Compound & Symmetry & System & Method & Result \\
\hline
chalcopyrite ZnSnP$_{2}$ & - & evaluated at temperature T = 600 K & r2SCAN & frequency ω at which the normalized cumulative κ$_{L}$ reaches 50% 52 cm⁻¹; frequency ω at which the normalized cumulative κ$_{L}$ reaches 90% 102 cm⁻¹ \\
trigonal In$_{2}$Ga$_{4}$O$_{9}$ & #165 & evaluated at temperature T = 300 K & r2SCAN & frequency ω at which the normalized cumulative κ$_{L}$ reaches 50% 71 cm⁻¹; frequency ω at which the normalized cumulative κ$_{L}$ reaches 90% 164 cm⁻¹ \\
trigonal SrAlSiH & #156 & evaluated at temperature T = 300 K & r2SCAN & frequency ω at which the normalized cumulative κ$_{L}$ reaches 50% 79 cm⁻¹; frequency ω at which the normalized cumulative κ$_{L}$ reaches 90% 212 cm⁻¹ \\
orthorhombic BiCu$_{2}$O$_{2}$(PO$_{4}$) & #62 & evaluated at temperature T = 300 K & r2SCAN & frequency ω at which the normalized cumulative κ$_{L}$ reaches 50% 55 cm⁻¹; frequency ω at which the normalized cumulative κ$_{L}$ reaches 90% 248 cm⁻¹ \\
Hf5Si4 & P41212 & at 600 K & r2SCAN & frequency ω at which the normalized cumulative κ$_{L}$ reaches 50% 52 cm⁻¹; frequency ω at which the normalized cumulative κ$_{L}$ reaches 90% 78 cm⁻¹ \\
monoclinic ReO$_{3}$F & #13 & evaluated at temperature T = 300 K & r2SCAN+rVV10 & frequency ω at which the normalized cumulative κ$_{L}$ reaches 50% 36 cm⁻¹; frequency ω at which the normalized cumulative κ$_{L}$ reaches 90% 649 cm⁻¹ \\
rhombohedral MgTi$_{2}$VO$_{6}$ & #146 & evaluated at temperature T = 600 K & r2SCAN+U & frequency ω at which the normalized cumulative κ$_{L}$ reaches 50% 107 cm⁻¹; frequency ω at which the normalized cumulative κ$_{L}$ reaches 90% 242 cm⁻¹ \\
orthorhombic CaY$_{2}$S$_{4}$ & #62 & evaluated at temperature T = 600 K & r2SCAN & frequency ω at which the normalized cumulative κ$_{L}$ reaches 50% 55 cm⁻¹; frequency ω at which the normalized cumulative κ$_{L}$ reaches 90% 142 cm⁻¹ \\
BaTb2S4 & Pnma & at 300 K & r2SCAN+rVV10 & frequency ω at which the normalized cumulative κ$_{L}$ reaches 50% 43 cm⁻¹; frequency ω at which the normalized cumulative κ$_{L}$ reaches 90% 103 cm⁻¹ \\
tetragonal BaNb$_{4}$O$_{6}$ & #123 & evaluated at temperature T = 300 K & r2SCAN & frequency ω at which the normalized cumulative κ$_{L}$ reaches 50% 123 cm⁻¹; frequency ω at which the normalized cumulative κ$_{L}$ reaches 90% 307 cm⁻¹ \\
monoclinic Sr$_{2}$SnO$_{2}$Se$_{2}$ & #12 & evaluated at temperature T = 600 K & r2SCAN & frequency ω at which the normalized cumulative κ$_{L}$ reaches 50% 52 cm⁻¹; frequency ω at which the normalized cumulative κ$_{L}$ reaches 90% 353 cm⁻¹ \\
MoO$_{3}$-II & #11 & evaluated at temperature T = 300 K & r2SCAN+rVV10 & frequency ω at which the normalized cumulative κ$_{L}$ reaches 50% 86 cm⁻¹; frequency ω at which the normalized cumulative κ$_{L}$ reaches 90% 392 cm⁻¹ \\
orthorhombic Rh$_{2}$O$_{3}$ & #60 & evaluated at temperature T = 600 K & r2SCAN & frequency ω at which the normalized cumulative κ$_{L}$ reaches 50% 112 cm⁻¹; frequency ω at which the normalized cumulative κ$_{L}$ reaches 90% 216 cm⁻¹ \\
rhombohedral BaMg$_{3}$(CO$_{3}$)$_{4}$ & #155 & evaluated at temperature T = 300 K & r2SCAN & frequency ω at which the normalized cumulative κ$_{L}$ reaches 50% 72 cm⁻¹; frequency ω at which the normalized cumulative κ$_{L}$ reaches 90% 213 cm⁻¹ \\
orthorhombic Mg$_{2}$OS & #59 & evaluated at temperature T = 600 K & r2SCAN & frequency ω at which the normalized cumulative κ$_{L}$ reaches 50% 137 cm⁻¹; frequency ω at which the normalized cumulative κ$_{L}$ reaches 90% 426 cm⁻¹ \\
cubic La$_{2}$Sn$_{2}$O$_{7}$ & #227 & evaluated at temperature T = 600 K & r2SCAN & frequency ω at which the normalized cumulative κ$_{L}$ reaches 50% 51 cm⁻¹; frequency ω at which the normalized cumulative κ$_{L}$ reaches 90% 180 cm⁻¹ \\
tetragonal CrSnRuO$_{6}$ & #102 & evaluated at temperature T = 300 K & r2SCAN+U & frequency ω at which the normalized cumulative κ$_{L}$ reaches 50% 81 cm⁻¹; frequency ω at which the normalized cumulative κ$_{L}$ reaches 90% 186 cm⁻¹ \\
monoclinic K$_{2}$SrP$_{2}$O$_{6}$ & #12 & evaluated at temperature T = 300 K & r2SCAN & frequency ω at which the normalized cumulative κ$_{L}$ reaches 90% 523 cm⁻¹ \\
SrCa2WO6 & R3 & at 300 K & r2SCAN & frequency ω at which the normalized cumulative κ$_{L}$ reaches 50% 53 cm⁻¹; frequency ω at which the normalized cumulative κ$_{L}$ reaches 90% 126 cm⁻¹ \\
rhombohedral Cs$_{2}$Sn(IO$_{3}$)$_{6}$ & #148 & evaluated at temperature T = 300 K & r2SCAN & frequency ω at which the normalized cumulative κ$_{L}$ reaches 50% 28 cm⁻¹; frequency ω at which the normalized cumulative κ$_{L}$ reaches 90% 132 cm⁻¹ \\
MgO & - & evaluated at temperature T = 300 K & r2SCAN & frequency ω at which the normalized cumulative κ$_{L}$ reaches 50% 216 cm⁻¹; frequency ω at which the normalized cumulative κ$_{L}$ reaches 90% 401 cm⁻¹ \\
monoclinic Sr$_{2}$Ca(BO$_{3}$)$_{2}$ & #12 & evaluated at temperature T = 300 K & r2SCAN & frequency ω at which the normalized cumulative κ$_{L}$ reaches 50% 66 cm⁻¹; frequency ω at which the normalized cumulative κ$_{L}$ reaches 90% 259 cm⁻¹ \\
MnGa2Se4 & I-4 & at 600 K & r2SCAN & frequency ω at which the normalized cumulative κ$_{L}$ reaches 50% 36 cm⁻¹; frequency ω at which the normalized cumulative κ$_{L}$ reaches 90% 74 cm⁻¹ \\
monoclinic NdSe$_{2}$ & #14 & evaluated at temperature T = 300 K & r2SCAN+rVV10 & frequency ω at which the normalized cumulative κ$_{L}$ reaches 50% 49 cm⁻¹; frequency ω at which the normalized cumulative κ$_{L}$ reaches 90% 119 cm⁻¹ \\
monoclinic MnScO$_{3}$ & #14 & evaluated at temperature T = 300 K & r2SCAN+U & frequency ω at which the normalized cumulative κ$_{L}$ reaches 50% 109 cm⁻¹; frequency ω at which the normalized cumulative κ$_{L}$ reaches 90% 398 cm⁻¹ \\
orthorhombic BaB$_{4}$S$_{7}$ & #31 & evaluated at temperature T = 600 K & r2SCAN & frequency ω at which the normalized cumulative κ$_{L}$ reaches 50% 54 cm⁻¹; frequency ω at which the normalized cumulative κ$_{L}$ reaches 90% 304 cm⁻¹ \\
orthorhombic Cd$_{2}$(SeO$_{3}$)F$_{2}$ & #62 & evaluated at temperature T = 300 K & r2SCAN & frequency ω at which the normalized cumulative κ$_{L}$ reaches 50% 35 cm⁻¹; frequency ω at which the normalized cumulative κ$_{L}$ reaches 90% 131 cm⁻¹ \\
rhombohedral Mg$_{2}$MnSnO$_{6}$ & #146 & evaluated at temperature T = 300 K & r2SCAN+U & frequency ω at which the normalized cumulative κ$_{L}$ reaches 50% 83 cm⁻¹; frequency ω at which the normalized cumulative κ$_{L}$ reaches 90% 198 cm⁻¹ \\
cubic HfNH & #216 & evaluated at temperature T = 300 K & r2SCAN & frequency ω at which the normalized cumulative κ$_{L}$ reaches 50% 109 cm⁻¹; frequency ω at which the normalized cumulative κ$_{L}$ reaches 90% 168 cm⁻¹ \\
monoclinic GeAsSe & #12 & evaluated at temperature T = 600 K & r2SCAN+rVV10 & frequency ω at which the normalized cumulative κ$_{L}$ reaches 50% 53 cm⁻¹; frequency ω at which the normalized cumulative κ$_{L}$ reaches 90% 111 cm⁻¹ \\
wurtzite BeS & - & evaluated at temperature T = 300 K & r2SCAN & frequency ω at which the normalized cumulative κ$_{L}$ reaches 50% 147 cm⁻¹; frequency ω at which the normalized cumulative κ$_{L}$ reaches 90% 261 cm⁻¹ \\
tetragonal Cu$_{2}$MnGaSe$_{4}$ & #82 & evaluated at temperature T = 300 K & r2SCAN & frequency ω at which the normalized cumulative κ$_{L}$ reaches 50% 33 cm⁻¹; frequency ω at which the normalized cumulative κ$_{L}$ reaches 90% 79 cm⁻¹ \\